- CsTlF₃ in #225: DFT-HSE06 volume of the unit cell 905.6 Å³, number of formula units Z 8
- LaZnPO in #129: DFT-r2SCAN volume of the unit cell (Z = 2) 145.1 Å³
- KAg3F6 in Cmmm: DFT-r2SCAN volume of the unit cell 331.2 Å³, number of atoms in the cell 20, volume per atom 16.56 Å³
- B2 CaO: r2SCAN0 volume of the unit cell (Z = 1) 24.16 Å³, volume per atom 12.08 Å³
- AgCuZnGeTe4 in I-4: HSE12s volume of the unit cell (Z = 2) 467.4 Å³, volume per atom 29.22 Å³
- LuAsO4 in I41/a: DFT-PBEsol volume of the unit cell (24 atoms) 266.9 Å³
- Bi₂RuFeO₆ in #146: DFT (LDA) volume of the unit cell (hexagonal axes, 30 atoms) 349.9 Å³, volume per atom 11.66 Å³
- ordered In₀.₇₅Al₀.₂₅Sb₀.₂₅P₀.₇₅ in #25: DFT-r2SCAN volume of the unit cell (8 atoms) 211.9 Å³